crystal  symmetry  case  theory  remark  result
C11H11F2NO3  P21  -  r2SCAN+rVV10  -  average electron effective mass 9.20 mₑ
tetragonal HgAs2  P43212  -  Boltzmann equation in r2SCAN  -  Wigner coherence term as a fraction of the total lattice thermal conductivity at 300 K (r2SCAN, Boltzmann transport) 4.06 %; anisotropy factor κ_lat(max)/κ_lat(min) at T = 300 K from the BTE with the r2SCAN meta-GGA 1.12; lowest directional κL at 300 K (r2SCAN, phonon BTE) 1.24 W/m-K; average phonon broadening relative to mode frequency at 300 K from the BTE with the r2SCAN functional 1.52 %; BTE-calculated mean phonon thermal conductivity κph at 300 K using the r²SCAN functional 1.29 W/m-K
orthorhombic Cd2SbAs  Pca21  -  r2SCAN+rVV10  -  crystal density 6.70 g/cm^3; formation energy with respect to competing phases 5 meV per atom; atomisation energy per atom 2.24 eV per atom
Mn2IrGe  P4/mmm  -  DFT (r2SCAN)  -  modulus of elasticity in shear 78.3 GPa; Young's modulus E 202 GPa; Poisson's ratio ν 0.29; crystal density 11.1 g/cm^3; bulk modulus 160 GPa; Ranganathan–Ostoja-Starzewski anisotropy index 0.26
orthorhombic Ti4TaCo  Cmmm  -  DFT (r2SCAN)  -  L* (CIELAB colour) 79; CIE 1976 a* coordinate -1; yellowness (b*) 1; chroma in the CIE L*a*b* colour space 2
triclinic C10H16Cl4CuN2  P1  -  r2SCAN+rVV10  -  magnetic moment per atom 0.0 μB per atom
K4OsO4  I4/m  -  DFT (r2SCAN)  -  E_coh with spin-orbit coupling 3.98 eV per atom
monoclinic Ag2SiTe3  Cc  n-type carriers  r2SCAN + spin-orbit coupling  The undoped crystal's own electrons and holes change the coefficient by 10 μV/K or more up to 10¹⁹ per cm³ at 900 K, and the second set's often at heavier doping and lower temperature too. Those values hang on the gap, and on giving electrons and holes the same relaxation time. r2SCAN usually makes a gap too narrow. HSE06 gives these bands a gap of 0.94 eV  Seebeck coefficient at 900 K and a carrier concentration of 1e+18 cm⁻³ -262 uV/K; Seebeck coefficient at 900 K and a carrier concentration of 1e+19 cm⁻³ -332 uV/K; Seebeck coefficient at 900 K and a carrier concentration of 1e+20 cm⁻³ -209 uV/K; Seebeck coefficient at 900 K and a carrier concentration of 1e+21 cm⁻³ -89 uV/K
tetragonal BaIr2GaAs  I4mm  -  PBEsol + spin-orbit coupling  -  superconducting transition temperature for μ* = 0.10 0.00 K; superconducting transition temperature for μ* = 0.16 0.00 K
tetragonal FeCo2Al4  I4/mmm  -  DFT (r2SCAN)  -  average energy of a set of vacancies 1.34 eV
monoclinic Zn2GeSiN4  P21  -  Boltzmann equation in r2SCAN  -  Wigner coherence term as a fraction of the total lattice thermal conductivity at 300 K (r2SCAN, Boltzmann transport) 0.32 %; anisotropy factor κ_lat(max)/κ_lat(min) at T = 300 K from the BTE with the r2SCAN meta-GGA 1.21; lowest directional κL at 300 K (r2SCAN, phonon BTE) 43.98 W/m-K; average phonon broadening relative to mode frequency at 300 K from the BTE with the r2SCAN functional 0.66 %; BTE-calculated mean phonon thermal conductivity κph at 300 K using the r²SCAN functional 47.82 W/m-K
orthorhombic Bi2O2(BO3)  Cmc21  -  DFT (r2SCAN)  -  interband contribution to ε2 at 0.5 eV 3.1; interband contribution to ε2 at 0.75 eV 4.9; interband contribution to ε2 at 1 eV 5.5; interband contribution to ε2 at 1.25 eV 6.4; interband contribution to ε2 at 1.5 eV 3.2; interband contribution to ε2 at 2 eV 1.4
LaFeAsO  P4/nmm  at 600 K  DFT (r2SCAN)  -  median group velocity vg of the heat carriers in the most thermally resistive direction 2.0 km/s; κ-weighted median phonon lifetime for transport along the least conductive direction 18 ps
Ti5In6  Immm  -  DFT (r2SCAN)  -  Ti 3d orbital occupancy per atom 3.0; occupied Ti 3d band center relative to the Fermi level -1.35 eV; In 5s orbital occupancy per atom 1.1; occupied In 5s band center relative to the Fermi level -6.20 eV; In 5p orbital occupancy per atom 2.3; occupied In 5p band center relative to the Fermi level -3.10 eV
monoclinic Er2Mo3Si4  P21/c  -  DFT (r2SCAN)  -  B0 170 GPa
β-YF3-type gadolinium fluoride  -  -  DFT (r2SCAN)  -  hole effective mass along the c axis 12 mₑ; mh* (∥ a) 18 mₑ; mh* (∥ b) 19 mₑ